Computed values

NiRe2O8 [No. 164]
functional: r2SCAN+U
shear modulus: 15 GPa
Young's modulus: 37 GPa